First-principles data

Crystal & Space group & Method & Result \\
\hline
Ca2(O2)F2 & C2/m & DFT-r2SCAN & volume of the unit cell 156.6 Å³; number of atoms in the cell 12 \\
VCu$_{3}$Zn$_{2}$ & P4/mmm & DFT-HSE06 & volume of the unit cell 76.70 Å³; number of atoms in the cell 6; volume per atom 12.78 Å³ \\
NaSrSCl & R3m & DFT-PBEsol & volume of the unit cell (hexagonal axes, 12 atoms) 307.1 Å³; volume per atom 25.59 Å³ \\
Tl2ReO5 & P321 & DFT-r2SCAN & volume of the unit cell (16 atoms) 328.3 Å³ \\
LaNiRhGa$_{2}$ & P4/nmm & DFT-r2SCAN & volume of the unit cell (10 atoms) 181.9 Å³; volume per atom 18.19 Å³ \\
CsCl-type YIn & - & SevenNet-l3i5 (machine-learned potential) & volume of the unit cell 53.67 Å³; number of formula units Z 1 \\
Chevrel-phase NdMo$_{6}$Se$_{8}$ & - & PET-OMat-S (machine-learned potential) & volume of the unit cell (hexagonal axes, Z = 3) 948.9 Å³; volume per atom 21.09 Å³ \\
Ag$_{3}$Cu$_{7}$ & P4mm & MEAM (force field) & volume of the unit cell (Z = 1) 133.0 Å³; volume per atom 13.30 Å³ \\
C$_{12}$TeF$_{10}$ & P2$_{1}$ & DFT-r2SCAN & volume of the unit cell (46 atoms) 649.1 Å³ \\
W$_{5}$Ag$_{2}$ & C2/m & DFT-PBEsol & volume of the unit cell 223.2 Å³; number of formula units Z 2 \\
K$_{2}$ReH$_{9}$ & P$\bar{6}$2m & RPBE & volume of the unit cell 486.4 Å³; number of atoms in the cell 36 \\
Cs$_{2}$UO$_{4}$ & I4/mmm & DFT-HSE06 & volume of the unit cell (Z = 2) 292.8 Å³; volume per atom 20.92 Å³ \\
B2 IrAl & - & revPBE & volume of the unit cell 27.69 Å³; number of atoms in the cell 2 \\
Mg$_{2}$(CN$_{2}$)Cl$_{2}$ & P$\bar{3}$m1 & DFT-r2SCAN & volume of the unit cell (7 atoms) 112.1 Å³ \\
monoclinic Rb$_{2}$MoO$_{4}$ & - & DFT-PBEsol & volume of the unit cell (Z = 4) 555.9 Å³; volume per atom 19.85 Å³ \\
HgZrH$_{6}$ & R$\bar{3}$m & DFT-PBEsol & volume of the unit cell (hexagonal axes, Z = 3) 197.1 Å³ \\
Ba2AgAtO6 & R-3 & DFT-r2SCAN & volume of the unit cell (hexagonal axes, Z = 3) 471.3 Å³ \\
Hf2ZrO3N2 & Cmcm & DFT-r2SCAN & volume of the unit cell (Z = 4) 450.2 Å³; volume per atom 14.07 Å³ \\
TiTa2Mo & F-43m & DFT-PBEsol & volume of the unit cell 264.9 Å³; number of formula units Z 4 \\
MnCo2Fe8 & C2/m & DFT-PBEsol & volume of the unit cell 239.4 Å³; number of atoms in the cell 22 \\
MgGe$_{2}$O$_{3}$ & Pnma & DFT-r2SCAN & volume of the unit cell (24 atoms) 326.4 Å³ \\
Fe$_{24}$AsSe$_{3}$S$_{20}$ & Cmm2 & DFT-r2SCAN & volume of the unit cell (Z = 2) 1919 Å³; volume per atom 19.99 Å³ \\
Sr$_{2}$CdO$_{2}$I$_{2}$ & C2/m & DFT (LDA) & volume of the unit cell (14 atoms) 337.6 Å³ \\
Ge$_{3}$TiO$_{8}$ & P2/m & SevenNet-0 (machine-learned potential) & volume of the unit cell 120.1 Å³; number of atoms in the cell 12; volume per atom 10.01 Å³ \\